Calculated properties

r2SCAN+rVV10 predicts that Sc2Sn3N4 (space group R-3m) has a magnetic moment of 0.00 μB/formula unit.
DFT-LDA predicts that BaRuGeO6 (space group P312) (remark: other calculations of this phase find no net moment) has a magnetic moment of 1.13 μB per formula unit.
rev-vdW-DF2 gives In3Te2Se2 (space group C2/m, No. 12) a total spin moment of 0.00 μB per formula unit.
WC predicts that L12 NiFe3 has a total magnetization per formula unit of 5.71 μ_B.
r2SCAN+rVV10 gives InNi3N (space group Pm-3m, No. 221) a magnetic moment of 0.00 μB per formula unit.
r2SCAN meta-GGA predicts that Bi2In (space group P4/nmm, No. 129) has a total spin moment per formula unit of 0.00 μB.
r2SCANh predicts that BiGa16As15 (space group P-4m2, No. 115) has a net magnetic moment of 0.00 μB/formula unit.
r2SCAN meta-GGA gives Pt3Zr5 (space group P63/mcm, No. 193) a magnetic moment of 0.00 μB/formula unit.